## Ba4Bi2O9(10-2) surface (P-1), top layer O, then Ba2Bi4O8 and, on the other side, top layer O, then 2 O
r²SCAN results
mean specific surface energy: 0.69 J/m^2
energy of occupied surface states above the valence band maximum: 0.89 eV
offset of the empty surface band minimum below the bulk CBM: 0.28 eV
mean direction-averaged surface stress (tensile positive): 0.7 N/m